Simulation summary

compound & space group & theory & result \\
\hline
SrCd₂SnSi & I4mm & SCAN+rVV10 & unit cell volume (Z = 2) 248.1 Å³ \\
Zn₇Se₆Te & Imm2 & HSE06 & cell volume 670.4 Å³; number of formula units Z 2 \\
In₅Te & Cmmm & r2SCAN & cell volume V (Z = 2) 341.5 Å³ \\
In₃Al₂P₃As₂ & Imm2 & PBEsol & unit cell volume 485.3 Å³; number of formula units Z 2 \\